According to PET-OMAD-S (machine-learned potential), Ga4AlSb5 (space group #44) has a unit cell volume (20 atoms) of 572.8 Å³. According to DFT-r2SCAN, Sr2Ir5Si4 (space group Fmmm) has a unit cell volume of 792.0 Å³ and a number of atoms in the cell of 44. At the PBEsol+D3(BJ) level, K5PS (space group #123) shows a unit cell volume of 204.0 Å³, a number of formula units Z of 1 and a volume per atom of 29.15 Å³. According to SevenNet-l3i5 (machine-learned potential), Y2InC (space group #194) has a unit cell volume of 180.5 Å³ and a number of atoms in the cell of 8. According to DFT-r2SCAN, Y2CuB2 (space group #65) has a unit cell volume (10 atoms) of 160.6 Å³. According to MACE-MPA-0 (machine-learned potential), TaAuCo (space group #194) has a unit cell volume (6 atoms) of 90.87 Å³. At the DFT-r2SCAN level, LaNiPdGa2 (space group P4/nmm) shows a unit cell volume of 185.5 Å³, a number of formula units Z of 2 and a volume per atom of 18.55 Å³. At the DFT-r2SCAN level, CaAg2S2 (space group I41/amd) shows a unit cell volume (20 atoms) of 431.6 Å³. According to PBE+D3(BJ), GeO2 (space group #141) has a unit cell volume of 130.1 Å³, a number of formula units Z of 4 and a volume per atom of 10.84 Å³. At the DFT-PBEsol level, Y2Pd2Al (space group #127) shows a unit cell volume of 205.4 Å³ and a number of formula units Z of 2. According to DFT-PBEsol, SnPbGe4 (space group Cm) has a unit cell volume (12 atoms) of 328.5 Å³. At the r2SCAN+rVV10 level, Rb5Sc3Mo2Se10 (space group #12) shows a unit cell volume of 1061 Å³ and a number of formula units Z of 2. At the GFN1-xTB (tight binding) level, Ga3AlPAs3 (space group #160) shows a unit cell volume (hexagonal axes, 24 atoms) of 552.0 Å³. According to DFT-r2SCAN, La2PtNiN (space group P4/mmm) has a unit cell volume (5 atoms) of 98.39 Å³. At the DFT-PBEsol level, MgCd3Zn4O8 (space group P3m1) shows a unit cell volume of 214.4 Å³ and a number of formula units Z of 1. At the MACE-MPA-0 (machine-learned potential) level, PrBi2O4Br (space group #123) shows a unit cell volume of 149.8 Å³ and a number of atoms in the cell of 8.